DFT results

Task: estimate the DFT (r2SCAN) result for MnSbF8 [P21] (remark: the magnetic order is undecided).
Answer: magnetic moment 4.0 μB/formula unit

Task: estimate the r²SCAN+rVV10 result for Sc4GeTe4 [P41].
Answer: magnetic moment per formula unit 0.00 μB

Task: estimate the DFT (r2SCAN) result for AlPdSc2 [Fm-3m].
Answer: net moment 0.00 μB per formula unit

Q: What does DFT (r2SCAN) give for Co13Ni2 [P-1]?
A: The magnetic moment is 26.53 μB per formula unit.

Task: estimate the DFT (r2SCAN) result for Hf3AlC [Cmcm].
Answer: net magnetic moment per formula unit 0.00 μB

Q: What does DFT-PBEsol give for Al2ZnAg4Mn [P4/mmm] (remark: another spin order may be lower)?
A: The total magnetic moment per formula unit is 3.56 μB.

Q: What does DFT-PBEsol give for Au3NiKC6N6 [P312]?
A: The net moment is 2.00 μB per formula unit.

Task: estimate the HSEsol result for GaNiO3 [P63/mmc] (remark: another spin order may be lower).
Answer: net moment 1.0 μB per formula unit

Q: What does r²SCAN+U give for BaMgVF6 [P-31c]?
A: The magnetic moment per formula unit is 3.00 μB.

Q: What does DFT-PBEsol give for CsPbF3 [Ima2]?
A: The magnetic moment is 0.00 μB/formula unit.

Task: estimate the r²SCAN+U result for Cu3Ti2O6 [C2/m] (remark: the magnetic order is undecided).
Answer: total magnetic moment 0.00 μB/formula unit

Q: What does DFT (r2SCAN) give for Ir2Ni2V [C2/m]?
A: The total spin moment is 0.68 μB per formula unit.

Q: What does DFT (r2SCAN) give for Ra2CdNpO6 [Fm-3m]?
A: The net magnetic moment is 0.00 μB per formula unit.

Task: estimate the r²SCAN+U result for NbCuO3F [P-1].
Answer: total magnetic moment 0.00 μB per formula unit

Task: estimate the r²SCAN+rVV10 result for BiBO3 [Ama2].
Answer: net magnetic moment per formula unit 0.00 μB

Task: estimate the DFT (r2SCAN) result for NaBrF6 [R-3].
Answer: total magnetic moment per formula unit 0.00 μB

Task: estimate the DFT-PBEsol result for double perovskite MoNiBa2O6 [Fm-3m] (remark: other calculations of this phase find no net moment).
Answer: magnetic moment per formula unit 2.0 μB

Q: What does r²SCAN+U give for CuPtCrO6 [C2/c]?
A: The magnetic moment per formula unit is 1.00 μB.

Task: estimate the HISS result for GaCrSe3 [P21/m] (remark: other calculations of this phase find no net moment).
Answer: net magnetic moment 3.0 μB/formula unit

Q: What does SOGGA11 give for InNi2Sm2 [Cmmm] (remark: other calculations of this phase find no net moment)?
A: The net magnetic moment is 11.24 μB per formula unit.

Task: estimate the DFT (r2SCAN) result for CaSr [Fd-3m].
Answer: magnetic moment 0.00 μB/formula unit

Q: What does DFT-PBEsol give for Al3ZnCuSr [P-6m2]?
A: The total spin moment is 0.00 μB/formula unit.

Q: What does r²SCAN+rVV10 give for TcF7 [Aea2]?
A: The magnetic moment is 0.00 μB/formula unit.

Q: What does DFT-PBE give for AlPb2F7 [Cc]?
A: The total spin moment is 0.00 μB per formula unit.

Task: estimate the DFT (r2SCAN) result for Ca2MnRh4As3 [P-4m2].
Answer: net moment 0.00 μB per formula unit

Task: estimate the DFT (r2SCAN) result for MnP-type PdSi [Pnma].
Answer: magnetic moment 0.00 μB per formula unit

Task: estimate the r²SCAN+rVV10 result for Co5Fe4 [I4/mmm].
Answer: magnetic moment 20.57 μB/formula unit

Q: What does DFT (r2SCAN) give for SnNb2Ti [P42/mmc]?
A: The net moment per formula unit is 1.29 μB.

Q: What does DFT-PBE give for Ga4Nb [P4/nmm]?
A: The magnetic moment per formula unit is 0.00 μB.

Task: estimate the DFT (r2SCAN) result for Na2LiHgF6 [P1].
Answer: total magnetic moment 1.0 μB/formula unit

Q: What does r²SCAN+rVV10 give for NaAsN2 [I-42d]?
A: The net magnetic moment is 0.00 μB per formula unit.

Task: estimate the hybrid DFT (HSE06) result for MgZrO3 [R3c].
Answer: net magnetic moment 0.00 μB per formula unit